{"formula": "Ti2RuZn", "sg": "P4/mmm", "case": "+2% uniaxial strain along [001], other dimensions held", "xc": "DFT-r2SCAN", "remark": "without LO-TO splitting", "highest phonon wavenumber at q = 0 (without LO–TO splitting) [1/cm]": 302}
{"formula": "hexagonal MnGe", "sg": "P6/mmm", "case": "same cell size and shape as MnSn", "xc": "DFT-HSE06", "remark": "without LO-TO splitting", "highest phonon wavenumber at q = 0 (without LO–TO splitting) [1/cm]": 242}
{"formula": "tetragonal CH₅B₉Br₅Cs", "sg": "P4/nmm", "xc": "r²SCAN+rVV10", "remark": "without LO-TO splitting", "highest phonon wavenumber at q = 0 (without LO–TO splitting) [1/cm]": 3254}
{"formula": "Sr2Cu2Ag", "sg": "Immm", "xc": "PET-OMAD-S (machine-learned potential)", "remark": "without LO-TO splitting", "highest phonon wavenumber at q = 0 (without LO–TO splitting) [1/cm]": 177}